DFT results

Ga1 Se1 in C2/m, no. 12 by LDA → unit cell volume 188.8 Å³, number of formula units Z 4
ordered PbTe0.5S0.5 in P4/mmm, no. 123 by SevenNet-l3i5 (machine-learned potential) → unit cell volume 126.1 Å³, number of atoms in the cell 4
KMoO2N in Pbcm by r²SCAN+rVV10 → unit cell volume 332.8 Å³, number of formula units Z 4
Ba2 C1 F2 N2 in P-3m1, no. 164 by PET-MAD-S 1.6 (machine-learned potential) → unit cell volume 140.9 Å³, number of formula units Z 1
ordered Sn0.5Si0.5O2 in P21/c, no. 14 by PET-OMat-S+D3(BJ) (machine-learned potential) → unit cell volume 119.4 Å³, number of atoms in the cell 12
Fe in Fm-3m by LDA (remark: doubtful) → unit cell volume 38.39 Å³, number of atoms in the cell 4
Pb3 S4 Se1 Sn2 in I4mm, no. 107 by PET-OMat-S (machine-learned potential) → unit cell volume (20 atoms) 541.2 Å³
Mo1 Nb2 W1 in Fm-3m, no. 225 by HSEsol → unit cell volume 259.2 Å³, number of formula units Z 4
B2 N3 Ni2 Pa3 in I4/mmm, no. 139 by r²SCAN → unit cell volume 247.4 Å³, number of atoms in the cell 20
ordered Ga0.75Al0.25N in Pm, no. 6 by GFN1-xTB (tight binding) → unit cell volume 102.4 Å³, number of atoms in the cell 8
Ba1 Ga1 O3 in Pm-3m, no. 221 by TPSS → unit cell volume (5 atoms) 64.69 Å³, volume per atom 12.94 Å³
ordered Hf0.5Ti0.5O2 in P63, no. 173 by GGA-PBEsol → unit cell volume (12 atoms) 322.7 Å³
Ca1 Cl1 F1 in P4/nmm, no. 129 by GGA-PBE → unit cell volume 106.1 Å³, number of formula units Z 2, volume per atom 17.68 Å³
Ca2 Se3 Sr1 in Immm, no. 71 by GGA-PBEsol → unit cell volume (Z = 2) 321.4 Å³
As1 Cd3 Cl1 I2 in Pm, no. 6 by HSE12s → unit cell volume (Z = 1) 253.0 Å³
Ge1 N8 Si2 Sn3 in Pm, no. 6 by r²SCAN → unit cell volume 188.7 Å³, number of atoms in the cell 14, volume per atom 13.48 Å³